DFT results

Formula  Space group  Method  Result
MgHfIrAl  F-43m  HSE03  volume of the conventional unit cell 258.8 Å³; number of formula units Z 4
Nd2Co2SiC  Immm  DFT-r2SCAN  volume of the conventional unit cell 212.9 Å³; number of atoms in the cell 12
Sc2AsPS8  P1  DFT (LDA)  volume of the conventional unit cell (Z = 1) 248.2 Å³
Sr2C3  C2/m  r2SCAN+rVV10  volume of the conventional unit cell 171.8 Å³; number of atoms in the cell 10
HfTiV2O8  Imm2  PET-OMat-S (machine-learned potential)  volume of the conventional unit cell 264.2 Å³; number of atoms in the cell 24; volume per atom 11.01 Å³
PdGe3  Pmmn  DFT-r2SCAN  volume of the conventional unit cell 140.0 Å³; number of formula units Z 2
PtNbSe2Te2  P3m1  rev-vdW-DF2  volume of the conventional unit cell 148.0 Å³; number of formula units Z 1
NaNbN2  Pnma  r2SCAN+rVV10  volume of the conventional unit cell (Z = 4) 214.4 Å³